First-principles data

Calculations on YCuSn (#186) with r2SCAN, for the best-conducting or the mean polarisation (remark: above a zero of ε1 at 0.43 eV that is too damped to count) yield a lowest plasmon energy (best-conducting or mean polarization) of 13.67 eV.
Calculations on Nb3V4Pd (Im-3m) (wavelength: 633, thickness: 10) with r2SCAN, for the best-conducting or the mean polarisation yield a lowest plasmon energy (best-conducting or mean polarization) of 11.27 eV.
Calculations on YGe₂ (#65) with r2SCAN, for the best-conducting or the mean polarisation yield a lowest plasmon energy (best-conducting or mean polarization) of 15.93 eV.
Calculations on V₂Pd (#69) with r2SCAN, for the best-conducting or the mean polarisation yield a lowest plasmon energy (best-conducting or mean polarization) of 10.19 eV.
Calculations on SrHgPb (#194) with r2SCAN, for the best-conducting or the mean polarisation (remark: above a zero of ε1 at 0.37 eV that is too damped to count) yield a lowest plasmon energy (best-conducting or mean polarization) of 9.89 eV.
Calculations on Sn₄Sb₅Te₃ (#164) with r2SCAN+rVV10, for the best-conducting or the mean polarisation (remark: above a zero of ε1 at 0.46 eV that is too damped to count) yield a lowest plasmon energy (best-conducting or mean polarization) of 15.54 eV.
Calculations on LiScSi (P-62m) with r2SCAN, for the best-conducting or the mean polarisation yield a lowest plasmon energy (best-conducting or mean polarization) of 15.17 eV.
Calculations on BaCaCuGa (#38) with r2SCAN, for the best-conducting or the mean polarisation (remark: above a zero of ε1 at 3.22 eV that is too damped to count) yield a lowest plasmon energy (best-conducting or mean polarization) of 9.51 eV.
Calculations on Y3CdC (Pm-3m) with r2SCAN+rVV10, for the best-conducting or the mean polarisation yield a lowest plasmon energy (best-conducting or mean polarization) of 10.22 eV.
With r2SCAN, for the best-conducting or the mean polarisation, we obtain for ScZr₂Se₄ (#65) a lowest plasmon energy (best-conducting or mean polarization) of 19.22 eV.
With r2SCAN, for the best-conducting or the mean polarisation, we obtain for OsO₂Cl (#63) (remark: above a zero of ε1 at 3.27 eV that is too damped to count) a lowest plasmon energy (best-conducting or mean polarization) of 5.26 eV.
With r2SCAN+rVV10, for the best-conducting or the mean polarisation, we obtain for Sr₅Au₄Te₃ (#164) a lowest plasmon energy (best-conducting or mean polarization) of 9.95 eV.
Calculations on LiCu2Si (Fm-3m) with r2SCAN, for the best-conducting or the mean polarisation yield a lowest plasmon energy (best-conducting or mean polarization) of 2.10 eV.
Calculations on NaLiPd (#62) with r2SCAN, for the best-conducting or the mean polarisation yield a lowest plasmon energy (best-conducting or mean polarization) of 7.35 eV.
With r2SCAN, for the best-conducting or the mean polarisation, we obtain for LiCaPb (#187) (remark: above a zero of ε1 at 0.77 eV that is too damped to count) a lowest plasmon energy (best-conducting or mean polarization) of 11.32 eV.
Calculations on KNa₄Sb₄ (#71) with r2SCAN+rVV10, for the best-conducting or the mean polarisation yield a lowest plasmon energy (best-conducting or mean polarization) of 3.66 eV.
With PBEsol, for the best-conducting or the mean polarisation, we obtain for ThRu₂SiC (#63) (wavelength: 450, thickness: 10) a lowest plasmon energy (best-conducting or mean polarization) of 16.57 eV.
Calculations on Mg₂HfAl₅B₄ (#187) (wavelength: 532, thickness: 10) with PBEsol, for the best-conducting or the mean polarisation yield a lowest plasmon energy (best-conducting or mean polarization) of 7.33 eV.
Calculations on MgP (Fm-3m) (wavelength: 532, thickness: 10) with PBEsol, for the best-conducting or the mean polarisation yield a lowest plasmon energy (best-conducting or mean polarization) of 2.63 eV.
Calculations on ordered Ba₀.₅Sr₀.₅ (#221) with r2SCAN, for the best-conducting or the mean polarisation yield a lowest plasmon energy (best-conducting or mean polarization) of 5.67 eV.
Calculations on BaMg₂CoH₈ (#47) (wavelength: 633, thickness: 10) with r2SCAN, for the best-conducting or the mean polarisation yield a lowest plasmon energy (best-conducting or mean polarization) of 1.93 eV.
Calculations on TiWO₄ (#12) (wavelength: 633, thickness: 200) with PBEsol, for the best-conducting or the mean polarisation yield a lowest plasmon energy (best-conducting or mean polarization) of 10.14 eV.
With r2SCAN, for the best-conducting or the mean polarisation, we obtain for YPdGa (#62) (remark: above a zero of ε1 at 2.45 eV that is too damped to count) a lowest plasmon energy (best-conducting or mean polarization) of 13.25 eV.
With r2SCAN+rVV10, for the best-conducting or the mean polarisation, we obtain for BaThAsTe (R3m) a lowest plasmon energy (best-conducting or mean polarization) of 11.25 eV.
Calculations on PdSb₂ (#225) (wavelength: 633, thickness: 10) with PBEsol, for the best-conducting or the mean polarisation yield a lowest plasmon energy (best-conducting or mean polarization) of 16.50 eV.
Calculations on ThPt₂ (#139) with r2SCAN, for the best-conducting or the mean polarisation yield a lowest plasmon energy (best-conducting or mean polarization) of 1.02 eV.
Calculations on In₇Ta₄F₂₄ (#2) (wavelength: 633, thickness: 10) with r2SCAN+rVV10, for the best-conducting or the mean polarisation yield a lowest plasmon energy (best-conducting or mean polarization) of 3.04 eV.
Calculations on CaPb3Sn (Cmmm) with r2SCAN, for the best-conducting or the mean polarisation yield a lowest plasmon energy (best-conducting or mean polarization) of 12.64 eV.
Calculations on Li₁₈Cu₅Cl₁₅ (#38) with r2SCAN, for the best-conducting or the mean polarisation yield a lowest plasmon energy (best-conducting or mean polarization) of 1.84 eV.
With r2SCAN, for the best-conducting or the mean polarisation, we obtain for Mg₃Au₂ (#127) a lowest plasmon energy (best-conducting or mean polarization) of 8.50 eV.
With r2SCAN, for the best-conducting or the mean polarisation, we obtain for YAlGe (#63) (remark: above a zero of ε1 at 0.82 eV that is too damped to count) a lowest plasmon energy (best-conducting or mean polarization) of 15.40 eV.
With r2SCAN+rVV10, for the best-conducting or the mean polarisation, we obtain for NaCaBe₂As₄ (#99) a lowest plasmon energy (best-conducting or mean polarization) of 2.76 eV.